Computed values

At the BEEF-vdW level, alpha-Bi₂O₃ (P2₁/c, #14) shows a volume of the unit cell (20 atoms) of 353.4 Å³ and a volume per atom of 17.67 Å³.
According to r²SCAN+rVV10, VTe2 (P-6m2) has a volume of the unit cell of 243.5 Å³ and a number of formula units Z of 3.
According to PBE+D3(BJ), CuSnO₂ (Imma, #74) has a volume of the unit cell of 266.2 Å³, a number of formula units Z of 4 and a volume per atom of 16.64 Å³.
According to SevenNet-0 (machine-learned potential), Au6BSi2 (P-62m) has a volume of the unit cell of 157.2 Å³ and a number of atoms in the cell of 9.